Calculated properties

Within DFT-r2SCAN, PdGe(001)/Ge(111) interface with Se substituted for Ge (areal density 1.2 × 10¹⁴ cm⁻²) (remark: the reference site may not be converged; an idealized interface; this method failed its lab check) is found to have an E(impurity at interface) − E(impurity in bulk Ge) of -2.40 eV, a dopant energy at the interface relative to that in bulk PdGe of -1.36 eV and a solute partitioning energy from germanium into PdGe of -1.05 eV.
In in place of Al or Ga at the interface of Al0.5Ga0.5As on GaAs(001) (0.78×10¹⁴ per cm²) was studied in DFT-r2SCAN, where its dopant energy at the interface relative to that in bulk GaAs equals -0.05 eV, its dopant energy at the interface relative to that in bulk Al₀.₅Ga₀.₅As equals 0.02 eV and its shift of the VBO and CBO (Al₀.₅Ga₀.₅As − GaAs) equals 0.00 eV.
zinc occupying the germanium site at the interface of GaAs grown on (001)-oriented germanium (areal density 1.55 × 10¹⁴ cm⁻²) was studied in DFT-HSE06, where its E(impurity at interface) − E(impurity in bulk Ge) equals -0.71 eV.
Within DFT-HSE06, TiSi(001)/Si(111) interface with S substituted for Si (areal density 1.95 × 10¹⁴ cm⁻²) (remark: the contact is strongly strained; a lone dopant may differ; an idealized interface; the same calculation in r2SCAN failed its lab check) is found to have a dopant energy at the interface relative to that in bulk TiSi of -1.09 eV.
Ag/Si junction, Ag(111) on Si(111), with substitutional Ga on the Si site at the interface (areal density 1.95 × 10¹⁴ cm⁻²) was studied in DFT-HSE06 (remark: another sort of site lies lower; an idealized interface; the same calculation in r2SCAN failed its lab check), where its E(impurity at interface) − E(impurity in bulk Si) equals -0.67 eV and its ΔΦBn (doped − undoped) equals -0.04 eV.
Within DFT-HSE06, Te in place of Si at the interface of SiO2 on Si(001), rough model (1.69×10¹⁴ per cm²) (remark: a lone dopant may differ; an idealized interface; this method failed its lab check) is found to have an E(impurity at interface) − E(impurity in bulk Si) of -1.30 eV and a dopant-induced potential step at the SiO₂/Si interface (positive when SiO₂ bands rise relative to Si) of 0.12 eV.
WSi₂(110)/Si(001) interface with Se substituted for Si (areal density 1.12 × 10¹⁴ cm⁻²) was studied in DFT-HSE06 (remark: the reference site may not be converged; an idealized interface; the same calculation in r2SCAN failed its lab check), where its E(impurity at interface) − E(impurity in bulk Si) equals -2.02 eV, its dopant energy at the interface relative to that in bulk WSi₂ equals -2.80 eV and its solute partitioning energy from silicon into WSi₂ equals 0.77 eV.
Zn in place of Ge or Si at the interface of Ge on Si0.25Ge0.75(001) (1.59×10¹⁴ per cm²) was studied in DFT-HSE06 (remark: the alloy is an ordered stand-in), where its dopant energy at the interface relative to that in bulk Si₀.₂₅Ge₀.₇₅ equals -0.15 eV, its E(impurity at interface) − E(impurity in bulk Ge) equals 0.05 eV and its partitioning energy (bulk Ge minus bulk Si₀.₂₅Ge₀.₇₅) equals -0.20 eV.
aluminum occupying the germanium site at the interface of GeO₂ grown on (001)-oriented germanium (areal density 1.55 × 10¹⁴ cm⁻²) was studied in DFT-r2SCAN (remark: a nearly equal site gives another shift; a lone dopant may differ; an idealized interface; this method failed its lab check), where its E(impurity at interface) − E(impurity in bulk Ge) equals -2.78 eV.
Within DFT-r2SCAN, In in place of Si at the interface of C49-TiSi2(010) on Si(001) (1.69×10¹⁴ per cm²) (remark: a nearly equal site gives another shift; the contact is strongly strained; an idealized interface; this method failed its lab check) is found to have an E(impurity at interface) − E(impurity in bulk Si) of -1.11 eV, a ΔE_seg from C49-TiSi₂ of -1.49 eV and a ΔE_part = E(in C49-TiSi₂) − E(in Si) of 0.37 eV.